DFT results

compound  symmetry  case  measured  theory  remark  result
cubic AlVMn₂  No. 225  v_Mn× center, Mn-rich  -  r2SCAN  -  energy of formation 1.90 eV
rhombohedral CdSc₂O₄  No. 160  -  -  PBEsol  -  Voigt–Reuss–Hill shear modulus 34.83 GPa; VRH Young's modulus 97.07 GPa; single-crystal elastic constant C11 220.2 GPa; single-crystal elastic constant C12 142.4 GPa; single-crystal elastic constant C13 101.3 GPa
Rb2AgAuBr6  I4/mmm  -  -  r2SCAN+rVV10  -  formation energy -1.01 eV atom⁻¹
wurtzite GaN  No. 186  C_N-Ge_Ga complex  -  r2SCAN  -  minimum computed energy of the pair at 3.23 Å relative to the pair at its shortest separation (total charge 0) 0.57 eV; minimum computed energy of the pair at 3.73 Å relative to the pair at its shortest separation (total charge 0) 0.58 eV; minimum computed energy of the pair at 3.74 Å relative to the pair at its shortest separation (total charge 0) 0.58 eV; minimum computed energy of the pair at 4.54 Å relative to the pair at its shortest separation (total charge 0) 0.60 eV
antiperovskite IrMn₃N  -  -  -  r2SCAN  -  shear modulus of elasticity 105 GPa; E-modulus 263 GPa; ν 0.25; mass per unit volume 10.2 g/cm^3; bulk modulus 174 GPa; universal anisotropy index (5G_V/G_R + K_V/K_R − 6) 0.01
orthorhombic SiS₂  No. 72  -1% uniaxial strain along [001]  -  r2SCAN+D3(BJ)  -  E_strain 1.078 meV/atom; uniaxial stress (tension positive) -1.352 GPa
Ba4AlSbO8  Cmmm  at 300 K  -  r2SCAN  -  median free path ℓ of the phonons that carry heat 50 nm; κ-weighted median phonon speed 2.6 km s⁻¹; κ-weighted median phonon relaxation time 13 ps
tetragonal ordered Hg₀.₂₅Cd₀.₇₅Te  No. 121  negative charge carriers (e⁻)  -  r2SCAN + spin-orbit coupling  The undoped crystal's own electrons and holes change the coefficient by 10 μV/K or more up to 10¹⁸ per cm³ at 900 K, and the second set's often at heavier doping and lower temperature too. Those values hang on the gap, and on giving electrons and holes the same relaxation time. r2SCAN usually makes a gap too narrow. HSE06 gives these bands a gap of 0.87 eV  S (600 K, doping 1e+18 cm⁻³) -239 uV/K; S (600 K, doping 1e+19 cm⁻³) -96 uV/K
a-Al₂O₃–Y₂O₃–SiO₂–HfO₂ (34.4 mol% Al₂O₃, 18.3 mol% Y₂O₃, 29 mol% SiO₂, 18.3 mol% HfO₂)  -  -  -  r2SCAN+rVV10  a learned potential made the glass  dens. 4.41 g/cm^3
trigonal Sn₂AuPd₃La₂  No. 156  -  -  r2SCAN  -  plasma frequency 4.06 eV; root-mean-square Fermi velocity 4.94 ×10⁵ m/s; product of electrical resistivity ρ and carrier mean free path λ 17.0 ×10⁻¹⁶ Ω m²; minimum unscreened plasma frequency 2.79 eV; maximum plasma frequency 4.56 eV; resistivity–mean free path product along the best axis 14.4 ×10⁻¹⁶ Ω m²
tetragonal CuO  No. 131  -  CuO (monoclinic, C2/c): formation enthalpy = -155.2 kJ/mol (298 K), cohesive energy = 3.8272 eV per atom (0 K)  the RPA on formation and cohesion (on r2SCAN's orbitals)  -  RPA formation energy -0.72 eV atom⁻¹; RPA cohesive energy 3.58 eV atom⁻¹
rhombohedral Ni₃Pt₂Co₂  No. 166  (112̄0) slab, 3.9 Å film  -  PBEsol  -  DOS near E_F (about ±0.2 eV) 1.584 states/eV per atom; maximum local spin moment 2.028 Bohr magnetons
orthorhombic ordered In₀.₅Ga₀.₅Sb₀.₅As₀.₅  No. 26  -  -  PBEsol  -  atomic volume 28.3 Å3/atom
orthorhombic Ru₂BaO₆  No. 55  -  -  r2SCAN shifted to the HSE06 gap  -  theoretical onset energy in excess of the band gap E_g 0.28 eV; absorption threshold for vertical transitions at α = 10 μm⁻¹ 2.45 eV; linear absorption coefficient (direct transitions, 589 nm) 1.2 per μm; photovoltaic efficiency limit of a 0.5 μm film from direct optical transitions 19.9 %
Zr2MnNi2  Immm  -  -  r2SCAN + spin-orbit coupling  -  orbital moment μ_L of Ni for spins parallel to the c axis 0.024 Bohr magnetons; orbital magnetic moment of zirconium with spins along the b axis -0.002 Bohr magnetons; orbital magnetic moment of nickel with spins along the b axis 0.025 Bohr magnetons
orthorhombic Ca₃LiP₂H  No. 62  -  -  r2SCAN shifted to the HSE06 gap  -  zero-frequency electronic refractive index 2.58; ε_inf 6.63; optical constant n at 589 nm 2.87; zero-frequency electronic birefringence Δn(0) 0.038; birefringence at 589 nm 0.076; absorption threshold for vertical transitions at α = 1 μm⁻¹ 2.62 eV